According to DFT (r2SCAN), LiRh4SbAs2 (P4/mmm) has a ΔH_f of -0.53 eV/atom.

According to DFT-PBEsol, InAlPAs (R3m) (under biaxial strain of +2% in the (0001) plane) has an elastic strain energy of 8.267 meV atom⁻¹ and a mean in-plane stress σ_∥ (positive = tensile) of 2.681 GPa.

According to DFT-PBE, a Fe dopant on a Mo site (site 3 of 3) in Ti3Mo3Al2C4 (titanium molybdenum aluminum carbide) (P3m1) (sublattice concentration 1/12) has a cell length a of 3.023 Å, a lattice constant c of 18.57 Å, an average distance from the dopant site to its 3 nearest neighbors of 1.989 Å and a relative change in mean atomic volume of -0.545 %.

According to DFT-PBE, Fe5Co2Ge (Fmmm) has a computed E_g of 0.00 eV.

According to DFT (r2SCAN), double perovskite strontium nickel tungstate (I4/m) has a ΔH_f of -2.64 eV/atom.

According to the study of a defect (r2SCAN+rVV10, against HSE06's band edges), P on S's site in Zn2Ga2S5 (C2) has a defect formation enthalpy at mid-gap E_F under the growth conditions most favourable to the defect of 0.52 eV.

According to DFT (r2SCAN), IrRhCu2 intermetallic (P3m1) (remark: without LO-TO splitting) has a maximum zone-center phonon frequency (no LO-TO splitting) of 252 cm^-1.

According to PET-OMAD-S (machine-learned potential), BaAlGa (P-6m2) has an elastic constant C44 of 21.66 GPa, a Poisson's ratio ν_H in the Hill approximation of 0.237, a longitudinal sound velocity v_l (polycrystalline) of 3.788 km s⁻¹, a polycrystalline transverse sound velocity of 2.223 km s⁻¹ and a θ_D from elastic constants of 239.2 K.

According to DFT-PBEsol, BaLiTeF (P4/nmm) (remark: without LO-TO splitting) has a maximum zone-center phonon frequency (no LO-TO splitting) of 368 cm^-1.

According to HSE06@PBE, AlBNP (P3m1) (+1% uniaxial strain along [11-20], other dimensions held) has a computed minimum direct band gap of 2.092 eV.

At the DFT-PBE level, stannite copper cadmium germanium sulfide shows a ΔH_f of -0.42 eV/atom.

According to DFT-PBE, 2H-carborundum (P6_3mc) (external pressure of 20 GPa) has a computed E_g of 2.20 eV. Experimentally, SiC (2H, P63mc) at ambient pressure has a band gap of 3.33 eV (indirect).

At the DFT (r2SCAN) level, BaFeH8 (barium iron hydride) (P-4) shows a cell volume per atom of 9.2 Å³ per atom.

According to DFT (r2SCAN), MgPd5Bi intermetallic (P4/mmm) has a net magnetic moment μ of 0.00 Bohr magnetons per atom.

At the DFT-PBE level, beta-cobalt monoaluminide (remark: without LO-TO splitting) shows a maximum zone-center phonon frequency (no LO-TO splitting) of 327 cm^-1.

At the DFT-PBE level, Be2MnF6 (I-42m) shows a D_calc of 1.53 g/cm3, an E_hull (compound itself excluded from the hull) of 41 meV atom⁻¹ and an E_coh of 4.94 eV/atom.